Calculations on holes in Y4Te3Se2S2 [C2/m] with HSE06 + spin-orbit coupling yield a Seebeck coefficient at 900 K (doping 1e+18 per cm³) of 751 μV/K, a Seebeck coefficient at 900 K (doping 1e+19 per cm³) of 552 μV/K, a Seebeck coefficient at 900 K (doping 1e+20 per cm³) of 354 μV/K and a Seebeck coefficient at 900 K (doping 1e+21 per cm³) of 153 μV/K. Calculations on electrons in Zr3Pd4Bi2Sb2 [I-42m] with r2SCAN + spin-orbit coupling (remark: The undoped crystal's own electrons and holes change the coefficient by 10 μV/K or more up to 10¹⁸ per cm³ at 600 K and up to 10¹⁹ at 900 K, and the second set's often at heavier doping and lower temperature too. Those values hang on the gap, and on giving electrons and holes the same relaxation time. HSE06 gives these bands a gap of 0.58 eV) yield a Seebeck coefficient at 900 K (doping 1e+18 per cm³) of -85 μV/K, a Seebeck coefficient at 900 K (doping 1e+19 per cm³) of -274 μV/K, a Seebeck coefficient at 900 K (doping 1e+20 per cm³) of -272 μV/K and a Seebeck coefficient at 900 K (doping 1e+21 per cm³) of -141 μV/K. With HSE06 + spin-orbit coupling, we obtain for free holes in Cd2Sn2AsP3 [C2, #5] a Seebeck coefficient at 900 K (doping 1e+18 per cm³) of 649 μV/K, a Seebeck coefficient at 900 K (doping 1e+19 per cm³) of 459 μV/K, a Seebeck coefficient at 900 K (doping 1e+20 per cm³) of 271 μV/K and a Seebeck coefficient at 900 K (doping 1e+21 per cm³) of 118 μV/K. Calculations on electron carriers in Ba3SrMg2Si4O14 [Cm, #8] with HSE06 + spin-orbit coupling yield a Seebeck coefficient at 900 K (doping 1e+18 per cm³) of -538 μV/K, a Seebeck coefficient at 900 K (doping 1e+19 per cm³) of -341 μV/K and a Seebeck coefficient at 900 K (doping 1e+20 per cm³) of -159 μV/K.